DFT results

FrAlTe2 (francium aluminum telluride) [C2/c] by r²SCAN+rVV10 → volume of the conventional unit cell (Z = 4) 658.6 Å³
TaNbC2 [P-6m2] by PET-MAD-S 1.6 (machine-learned potential) → volume of the conventional unit cell 52.35 Å³, number of formula units Z 1
Ba4Pd2Ag5 [P2/m] by r2SCAN → volume of the conventional unit cell (11 atoms) 325.9 Å³
Ga3PAs2 [P-3m1] by GFN1-xTB (tight binding) → volume of the conventional unit cell (Z = 1) 115.1 Å³, volume per atom 19.18 Å³
LaNiCu2 intermetallic [R3m] by PET-OMat-S (machine-learned potential) → volume of the conventional unit cell (hexagonal axes, 12 atoms) 217.9 Å³
MgZn4S5 (magnesium zinc sulfide) [I-4] by r2SCAN → volume of the conventional unit cell 403.1 Å³, number of atoms in the cell 20, volume per atom 20.16 Å³
Cs2LiBiBr6 (cesium lithium bismuth bromide) [Fm-3m] by PET-MAD-S 1.6 (machine-learned potential) → volume of the conventional unit cell (40 atoms) 1398 Å³, volume per atom 34.95 Å³
Pb2Cd2HgSe5 [Cm] by PBEsol → volume of the conventional unit cell (Z = 2) 630.5 Å³
TiNiSb [F-43m] by rSCAN → volume of the conventional unit cell (12 atoms) 206.1 Å³, volume per atom 17.18 Å³
WSTe [P6_3mc] by optB88-vdW → volume of the conventional unit cell 133.1 Å³, number of formula units Z 2
Cu2Sn2AsBiSb2 [C2] by PET-MAD-S 1.6 (machine-learned potential) → volume of the conventional unit cell (16 atoms) 449.9 Å³, volume per atom 28.12 Å³
NiRu3Pt3 intermetallic [Pnma] by r2SCAN → volume of the conventional unit cell (28 atoms) 392.3 Å³, volume per atom 14.01 Å³